Q: What does DFT (LDA) give for V$_{2}$Mg$_{2}$C (space group P$\bar{3}$m1)?
A: The cell volume (Z = 1) is 71.35 Å³.

Task: estimate the DFT (r2SCAN) result for Hf$_{2}$BaK$_{2}$S$_{6}$ (space group C2/m).
Answer: cell volume 616.7 Å³, number of atoms in the cell 22 and volume per atom 28.03 Å³